DFT results

Task: estimate the DFT (r2SCAN) result for TiSiAs [#129].
Answer: bulk modulus B0 134 GPa

Task: estimate the DFT (r2SCAN) result for La₂NiPd₃Ga₂ [#156].
Answer: bulk modulus B0 90 GPa

Q: What does r2SCAN+U+rVV10 give for Mn₂V₃O₈ [#12]?
A: The bulk modulus B0 is 153 GPa.

Task: estimate the DFT (r2SCAN) result for LaPd₂Ga₂ [#139].
Answer: bulk modulus B0 99 GPa

Q: What does DFT (r2SCAN) give for MoPt₁₂Ga₃ [#123]?
A: The bulk modulus B0 is 243 GPa.

Task: estimate the DFT (r2SCAN) result for TiIrZnAl [#216].
Answer: bulk modulus B0 185 GPa

Task: estimate the DFT (r2SCAN) result for Cr₃PdP₄ [#6].
Answer: bulk modulus B0 98 GPa

Q: What does DFT-PBEsol give for KLiZnSe₂ [#119]?
A: The bulk modulus B0 is 29 GPa.

Q: What does PET-OMAD-S (machine-learned potential) give for Hg₇S₂Se₃Te₂ [#160]?
A: The bulk modulus B0 is 48 GPa.

Q: What does r2SCAN+rVV10 give for Zn(AsF6)2 [P-1]?
A: The bulk modulus B0 is 29 GPa.

Q: What does hybrid DFT (HSE06) give for Mn₃Si (trimanganese silicide) [#223] (remark: doubtful)?
A: The bulk modulus B0 is 66 GPa.

Task: estimate the DFT (r2SCAN) result for La₃YSn₂ [#72].
Answer: bulk modulus B0 48 GPa